Fe6GaGe (No. 123), (100) surface, terminated by 4 Fe over Fe2GaGe / DFT-r2SCAN / electron work function 4.67 eV
Co2HfGa (P4/mmm) / DFT-r2SCAN / D(EF) 0.28 per eV per atom